With DFT (r2SCAN), we obtain for CsP3O8 (P-3, No. 147) an electron occupation of the 5p subshell per cesium atom of 6.0, an occupied Cs 5p band center relative to the valence band maximum of -5.30 eV, an electron occupation of the 3p subshell per phosphorus atom of 1.1, an occupied P 3p band center relative to the valence band maximum of -6.78 eV, an electron occupation of the 2p subshell per oxygen atom of 5.0 and an occupied O 2p band center relative to the valence band maximum of -3.03 eV.
Calculations on the chalcopyrite cadmium tin phosphide(116) surface with DFT (r2SCAN) yield a γ_surf of 0.7 J m⁻².
Calculations on Ba2PuTcO6 (Fm-3m, No. 225) with DFT (r2SCAN) yield a formation energy relative to the convex hull of 6 meV atom⁻¹, an E_coh of 5.94 eV per atom and a calculated density of 7.87 g cm⁻³.
With hybrid DFT (HSE06), we obtain for CoMoPoO6 (P2_12_12, No. 18) a calculated Eg (direct) of 3.24 eV and a calculated band gap including spin-orbit coupling of 2.95 eV.
With hybrid DFT (HSE06), we obtain for LaF3 (P63cm) a high-frequency relative permittivity of 2.64, a refractive index n of 1.62, a double refraction of 0.006, a normal-incidence reflectivity from ε∞ of 0.056 and an electronic polarizability αe of 4.61 Å³ per formula unit. When LaF3 (P-3c1) is measured, the refractive index is 1.639 (single crystal, at 325 nm, 300 K).
With r2SCAN + spin-orbit coupling, we obtain for conduction-band electrons in AgZnGaTe3 (Cm, No. 8) (remark: The undoped crystal's own electrons and holes change the coefficient by 10 μV/K or more up to 10¹⁸ per cm³ at 600 K and up to 10¹⁹ at 900 K, and the second set's often at heavier doping and lower temperature too. Those values hang on the gap, and on giving electrons and holes the same relaxation time. r2SCAN usually makes a gap too narrow. HSE06 gives these bands a gap of 0.83 eV) a (S²σ/τ)_max at T = 300 K subject to abs(S) ≥ 100 μV/K of 4.8 ×10¹⁰ W/(m K² s) and a (S²σ/τ)_max at T = 600 K subject to abs(S) ≥ 100 μV/K of 18 ×10¹⁰ W/(m K² s).
With DFT (r2SCAN), we obtain for CaSc4Pd5 (P4/mmm, No. 123) a DOS at the Fermi level of 0.53 per eV per atom.
Calculations on Sc12Pd6Bi (Im-3) with DFT (r2SCAN) yield a G of 25.5 GPa, an E of 69.3 GPa, a Poisson ratio (ν) of 0.36, a calculated density of 5.68 g cm⁻³, a hydrostatic bulk modulus of 80.4 GPa and a universal anisotropy index A^U of 0.20.